Formula, Space group, System, Theory, Remark, Result
orthorhombic gallium ferrite, -, -, r2SCAN+U shifted to the HSE06 gap, -, refractive index in the long-wavelength limit 2.08; high-frequency relative permittivity 4.32; optical constant n at 589 nm 2.15; Δn(λ → ∞) 0.050; birefringence Δn at 589 nm 0.056; Abbe number Vd 19
(131) Hf2 N4 Zr1 surface, No. 63, -, r2SCAN+rVV10, -, surface energy per unit area 2.24 J m⁻²
Ir1 S1 Sn1, No. 14, at 300 K, r2SCAN, -, third-order force as a percentage of the second-order force for classical thermal displacements 15; percent of heat-carrying phonon scattering due to four-phonon processes 3; coherences' conductivity κC as a percentage of total lattice thermal conductivity 1
wurtzite magnesium telluride, -, at 300 K, r2SCAN+rVV10, -, third-order force as a percentage of the second-order force for classical thermal displacements 22; percent of heat-carrying phonon scattering due to four-phonon processes 21; coherences' conductivity κC as a percentage of total lattice thermal conductivity 0.00
Sr6Co(CN2)2N3, P21212, -, r2SCAN, -, computed Eg^dir 1.02 eV
Al1 Nb1 Pd5, No. 123, -, r2SCAN, -, Nb 4d projected DOS at the Fermi level (states/eV per Nb atom) 1.00; Pd 4d projected DOS at the Fermi level (states/eV per Pd atom) 0.081; Al 3p projected DOS at the Fermi level (states/eV per Al atom) 0.11
Ba3Au2P4, C2/m, -, HSE06, -, V/N 24.9 Å³/atom
Cd1 I2 O2 Sn2, No. 12, -, vdW-DF-cx, -, formation energy from the elements -1.31 eV per atom
Ag1 Mg1 Te3 Y1, No. 11, -, r2SCAN+rVV10, -, distance between nearest silver atoms 2.77 Å; closest Ag–Te contact distance 2.78 Å; closest Mg–Te contact distance 2.90 Å; closest Y–Te contact distance 3.11 Å
Al4 Au1 Cu1, No. 97, on the lattice of Mg4AuCu, HSE06, -, minimum optical phonon frequency ω_min at the Γ point (imaginary modes negative) 56.90 cm^-1
Ce1 Pu3 S8 Tl4, No. 166, -, r2SCAN+rVV10, -, closest Pu–S contact distance 2.80 Å; closest Ce–S contact distance 2.84 Å; closest Tl–S contact distance 3.21 Å
ZrWCr, Imma, -, r2SCAN, -, (ρλ)_max (worst transport axis) 31.9 ×10⁻¹⁶ Ω m²
Cu3 H2 Mo2 O10, No. 2, -, r2SCAN, -, electron density-of-states effective mass 4.9 m₀; effective conduction band density of states (300 K) 2.7e+20 per cm³; energy of the next same-spin conduction band above the lowest conduction band 0.07 eV; hole effective mass 15 m₀; hole DOS effective mass 13 m₀; effective density of states in the valence band at 300 K 1.2e+21 per cm³
Al2 La8 Zn1, No. 71, -, r2SCAN, -, ħω_p 2.32 eV; √⟨v_F²⟩ 2.42 ×10⁵ m/s; bulk resistivity × electron mean free path 23.7 ×10⁻¹⁶ Ω m²; smallest intraband plasma frequency 2.19 eV; Drude plasma energy (maximum over directions) 2.42 eV; ρλ along the most favorable axis 22.3 ×10⁻¹⁶ Ω m²
Au3 Ge4 Sr2 Zn1, No. 115, -, r2SCAN, -, density of electronic states at εF 0.33 per eV per atom
Na3 Si1 Te3, No. 14, -, r2SCAN+SOC, -, SOC-corrected r2SCAN band gap 2.29 eV
C1 Ca4 N4, No. 62, electron transport, r2SCAN+SOC, -, Seebeck coefficient at 900 K and a carrier concentration of 1e+18 cm⁻³ -572 μV/K; Seebeck coefficient at 900 K and a carrier concentration of 1e+19 cm⁻³ -375 μV/K; Seebeck coefficient at 900 K and a carrier concentration of 1e+20 cm⁻³ -188 μV/K; Seebeck coefficient at 900 K and a carrier concentration of 1e+21 cm⁻³ -66 μV/K
Mo4Si, R-3c, -, r2SCAN, -, formation energy from the elements -0.21 eV per atom
Mo2O3, R-3c, -, r2SCAN+U, -, elastic constant C11 242 GPa; elastic constant C12 152 GPa; elastic constant C13 183 GPa; elastic constant C33 258 GPa; elastic constant C44 116 GPa; elastic constant C14 -25.2 GPa
Ni6GaGe, P4/mmm, -, r2SCAN, -, B0 209 GPa
Al1 Ga1 Rh1, No. 107, -, r2SCAN, -, reflectance at a wavelength of 450 nm 44 %; reflectance at a wavelength of 550 nm 43 %; reflectance at a wavelength of 633 nm 40 %; reflectance at a wavelength of 650 nm 39 %
barium iridate (BaIrO₃), No. 15, -, r2SCAN, -, density of electronic states at εF 0.40 per eV per atom
cobalt arsenic sulfide (CoAsS), No. 31, -, r2SCAN+SOC, "The undoped crystal's own electrons and holes change the coefficient by 10 μV/K or more up to 10¹⁹ per cm³ at 300 K, up to 10²⁰ at 600 K and up to 10²⁰ at 900 K, and the second set's often at heavier doping and lower temperature too. Those values hang on the gap, and on giving electrons and holes the same relaxation time. r2SCAN usually makes a gap too narrow. HSE06 gives these bands a gap of 0.78 eV", "a-axis electrical conductivity per relaxation time σ/τ of the undoped material at 300 K 0.56 ×10¹⁸ per Ω m s; a-axis electrical conductivity per relaxation time σ/τ of the undoped material at 600 K 3.2 ×10¹⁸ per Ω m s; a-axis electrical conductivity per relaxation time σ/τ of the undoped material at 900 K 7.4 ×10¹⁸ per Ω m s; σb/τ (undoped, 300 K) 0.46 ×10¹⁸ per Ω m s; σb/τ (undoped, 600 K) 2.4 ×10¹⁸ per Ω m s; σb/τ (undoped, 900 K) 5.2 ×10¹⁸ per Ω m s"
HgZnSe2, I-42d, -, phonons at Γ and the response to a field (r2SCAN), -, εs (AMSET input) 16.6; effective polar phonon energy 16 meV